DFT-r2SCAN gives FeCo₂Sn₃(010) [Pmma, No. 51] (remark: on the FeCo2Sn side of (010), O next to Fe, H to Co and Fe) a barrier to splitting adsorbed H2O in r2SCAN of 0.74 eV, a barrier to splitting gaseous H2O in r2SCAN of 0.43 eV and a transition-state energy for splitting H2O in r2SCAN of 0.431 eV.

DFT-r2SCAN gives Sr₃MgOs₂O₉ [P3̄m1, No. 164] a distance to the next valence band of its spin of 0.04 eV.